Simulation summary

Task: estimate the r²SCAN+SOC result for triclinic C10H10ClCrNO3 (space group P-1).
Answer: valence-band spin splitting 0.00 meV, valence-band linear Rashba/Dresselhaus spin-splitting coefficient 0.00 eV Å, spin splitting of the conduction band 0.00 meV and conduction-band spin-splitting coefficient α 0.00 eV Å

Task: estimate the r²SCAN+SOC result for trigonal Ag1 F6 Ti1 Tl1 (space group P3).
Answer: valence-band spin splitting 21 meV and spin splitting of the conduction band 0.00 meV

Task: estimate the r²SCAN+SOC result for rhombohedral Br8 Hg1 K3 Tl3 (space group R-3m).
Answer: valence-band spin splitting 0.00 meV, valence-band linear Rashba/Dresselhaus spin-splitting coefficient 0.00 eV Å, spin splitting of the conduction band 0.00 meV and conduction-band spin-splitting coefficient α 0.00 eV Å

Task: estimate the r²SCAN+SOC result for rhombohedral Be1 Cs2 Rb2 Sb2 (space group R-3m).
Answer: valence-band spin splitting 0.00 meV, valence-band linear Rashba/Dresselhaus spin-splitting coefficient 0.00 eV Å, spin splitting of the conduction band 0.00 meV and conduction-band spin-splitting coefficient α 0.00 eV Å

Task: estimate the r²SCAN+SOC result for monoclinic C11H8Br2 (space group P21).
Answer: valence-band spin splitting 19 meV and spin splitting of the conduction band 0.00 meV

Task: estimate the r²SCAN+SOC result for Ba4Sb2O9 (space group P63/mmc).
Answer: valence-band spin splitting 0.00 meV, valence-band linear Rashba/Dresselhaus spin-splitting coefficient 0.00 eV Å, spin splitting of the conduction band 0.00 meV and conduction-band spin-splitting coefficient α 0.00 eV Å

Q: What does r²SCAN+SOC give for tetragonal Ba1 Be2 N2 (space group I4/mcm)?
A: The valence-band spin splitting is 0.00 meV, the valence-band linear Rashba/Dresselhaus spin-splitting coefficient is 0.00 eV Å, the spin splitting of the conduction band is 0.00 meV and the conduction-band spin-splitting coefficient α is 0.00 eV Å.

Q: What does r²SCAN+SOC give for tetragonal Fe1 H6 Na4 (space group P4/mnc)?
A: The valence-band spin splitting is 0.00 meV, the valence-band linear Rashba/Dresselhaus spin-splitting coefficient is 0.00 eV Å, the spin splitting of the conduction band is 0.00 meV and the conduction-band spin-splitting coefficient α is 0.00 eV Å.

Task: estimate the r²SCAN+SOC result for cubic Ag3 Bi4 La3 (space group I-43d).
Answer: valence-band spin splitting 8 meV and spin splitting of the conduction band 12 meV

Q: What does r²SCAN+SOC give for SrPb2GeTe4 (space group P2/m)?
A: The valence-band spin splitting is 0.00 meV, the valence-band linear Rashba/Dresselhaus spin-splitting coefficient is 0.00 eV Å, the conduction-band spin-orbit splitting ΔSO is 0.91 eV, the spin splitting of the conduction band is 0.00 meV and the conduction-band spin-splitting coefficient α is 0.00 eV Å.

Task: estimate the r²SCAN+SOC result for CaAg2O4 (space group Pbcm).
Answer: valence-band spin splitting 0.00 meV, valence-band linear Rashba/Dresselhaus spin-splitting coefficient 0.00 eV Å, spin splitting of the conduction band 0.00 meV and conduction-band spin-splitting coefficient α 0.00 eV Å

Q: What does r²SCAN+SOC give for cubic Br6 Cu1 Fr2 Y1 (space group Fm-3m)?
A: The valence-band spin splitting is 0.00 meV, the valence-band linear Rashba/Dresselhaus spin-splitting coefficient is 0.00 eV Å, the spin splitting of the conduction band is 0.00 meV and the conduction-band spin-splitting coefficient α is 0.00 eV Å.